Computed values

calcium aluminum carbide (CaAl2C2) (P-3m1), p-type carriers by r2SCAN+SOC (remark: The undoped crystal's own electrons and holes change the coefficient by 10 μV/K or more up to 10¹⁸ per cm³ at 900 K, and the second set's often at heavier doping and lower temperature too. Those values hang on the gap, and on giving electrons and holes the same relaxation time. r2SCAN usually makes a gap too narrow. HSE06 gives these bands a gap of 1.59 eV) => maximum power factor per unit relaxation time (PF/τ) for Seebeck magnitudes ≥ 100 μV/K at 300 K 18 ×10¹⁰ W/(m K² s)
LaInTeO6 (P-31c), p-type carriers by HSE06+SOC (remark: The holes are so heavy that they may hop rather than move in bands, which the calculation assumes) => maximum power factor per unit relaxation time (PF/τ) at 300 K 17 ×10¹⁰ W/(m K² s), maximum power factor per unit relaxation time (PF/τ) at 600 K 19 ×10¹⁰ W/(m K² s), maximum power factor per unit relaxation time (PF/τ) at 900 K 19 ×10¹⁰ W/(m K² s)
RbZn4(BO3)3 (P2/c), electrons by r2SCAN+SOC => maximum power factor per unit relaxation time (PF/τ) at 300 K 2.9 ×10¹⁰ W/(m K² s), maximum power factor per unit relaxation time (PF/τ) at 600 K 8.1 ×10¹⁰ W/(m K² s), maximum power factor per unit relaxation time (PF/τ) at 900 K 14 ×10¹⁰ W/(m K² s)
LaPtSbO6 (P312), p-type carriers by HSE06+SOC (remark: The holes are so heavy that they may hop rather than move in bands, which the calculation assumes) => maximum power factor per unit relaxation time (PF/τ) at 300 K 14 ×10¹⁰ W/(m K² s), maximum power factor per unit relaxation time (PF/τ) at 600 K 16 ×10¹⁰ W/(m K² s), maximum power factor per unit relaxation time (PF/τ) at 900 K 15 ×10¹⁰ W/(m K² s)
potassium praseodymium oxide (KPrO2) (R-3m), p-type carriers by HSE06 => maximum power factor per unit relaxation time (PF/τ) at 300 K 52 ×10¹⁰ W/(m K² s), maximum power factor per unit relaxation time (PF/τ) at 600 K 60 ×10¹⁰ W/(m K² s), maximum power factor per unit relaxation time (PF/τ) at 900 K 60 ×10¹⁰ W/(m K² s)
Ba4BiSbO (I4mm), electron transport by HSE06+SOC => maximum power factor per unit relaxation time (PF/τ) at 300 K 2.3 ×10¹⁰ W/(m K² s)
Sc2(CN2)3 (R-3c), electron transport by HSE06+SOC => maximum power factor per unit relaxation time (PF/τ) at 300 K 36 ×10¹⁰ W/(m K² s), maximum power factor per unit relaxation time (PF/τ) at 600 K 41 ×10¹⁰ W/(m K² s), maximum power factor per unit relaxation time (PF/τ) at 900 K 45 ×10¹⁰ W/(m K² s)
UO2(OH)2 (Cmce), p-type carriers by HSE06+SOC => maximum power factor per unit relaxation time (PF/τ) for Seebeck magnitudes ≥ 100 μV/K at 300 K 5.4 ×10¹⁰ W/(m K² s)
HgCdTe2 (R3m), holes by HSE06+SOC => maximum power factor per unit relaxation time (PF/τ) at 300 K 5.0 ×10¹⁰ W/(m K² s), maximum power factor per unit relaxation time (PF/τ) at 600 K 14 ×10¹⁰ W/(m K² s), maximum power factor per unit relaxation time (PF/τ) at 900 K 26 ×10¹⁰ W/(m K² s)
lanthanum tin oxide (La3SnO6) (R-3), p-type carriers by r2SCAN+SOC (remark: The holes are so heavy that they may hop rather than move in bands, which the calculation assumes) => maximum power factor per unit relaxation time (PF/τ) at 300 K 4.8 ×10¹⁰ W/(m K² s), maximum power factor per unit relaxation time (PF/τ) at 600 K 3.5 ×10¹⁰ W/(m K² s), maximum power factor per unit relaxation time (PF/τ) at 900 K 2.6 ×10¹⁰ W/(m K² s)
BaHf(BO3)2 (R-3c), p-type carriers by r2SCAN+SOC => maximum power factor per unit relaxation time (PF/τ) at 300 K 8.8 ×10¹⁰ W/(m K² s), maximum power factor per unit relaxation time (PF/τ) at 600 K 19 ×10¹⁰ W/(m K² s), maximum power factor per unit relaxation time (PF/τ) at 900 K 26 ×10¹⁰ W/(m K² s)
thulium iridium boride (TmIr3B2) (P6/mmm), electron transport by HSE06 => maximum power factor per unit relaxation time (PF/τ) at 300 K 1.6 ×10¹⁰ W/(m K² s), maximum power factor per unit relaxation time (PF/τ) at 600 K 5.7 ×10¹⁰ W/(m K² s), maximum power factor per unit relaxation time (PF/τ) at 900 K 12 ×10¹⁰ W/(m K² s)